First-principles data

Mo$_2$Ru$_4$IrAl [#166] by r2SCAN -> volume of the unit cell (hexagonal axes, 24 atoms) 342.0 Å³
perovskite terbium chromite by r2SCAN -> volume of the unit cell (Z = 4) 219.6 Å³
Na2TeBr6 [P-31m] by HSEsol -> volume of the unit cell 276.3 Å³, number of formula units Z 1, volume per atom 30.70 Å³
Cs2CuNbSe4 [Fddd] by r2SCAN+rVV10 -> volume of the unit cell (64 atoms) 2108 Å³, volume per atom 32.93 Å³